Calculated properties

## V₂Cr₂InTe₈ (Imm2)
r²SCAN+rVV10 results
net magnetic moment: 9.02 μB per formula unit

## AlSiP₃ (Pnma)
r2SCAN results
total spin moment per formula unit: 0.00 μB